Calculated properties

* IrH7F12 (space group C2/m): r²SCAN+rVV10 energy above the hull (EAH) 6 meV per atom, energy of cohesion 3.39 eV/atom, crystallographic density D_x 3.63 g cm⁻³, DFT+SOC formation energy -1.665 eV/atom
* PdSO3 (space group P21/m): r²SCAN+rVV10 energy above the hull (EAH) 132 meV per atom, energy of cohesion 4.12 eV/atom, crystallographic density D_x 4.48 g cm⁻³
* trigonal rubidium potassium neptunium fluoride (RbKNpF6) (space group P-31c): r2SCAN meta-GGA energy above the hull (EAH) 67 meV per atom, energy of cohesion 4.83 eV/atom, crystallographic density D_x 3.99 g cm⁻³, DFT+SOC formation energy -3.577 eV/atom
* orthorhombic KMg4(PO4)3 (space group Pnnm): r2SCAN meta-GGA energy above the hull (EAH) 0.0 meV per atom, energy of cohesion 5.41 eV/atom, crystallographic density D_x 2.90 g cm⁻³ [expt.: density 2.898 g/cm³ (orthorhombic, X-ray density)]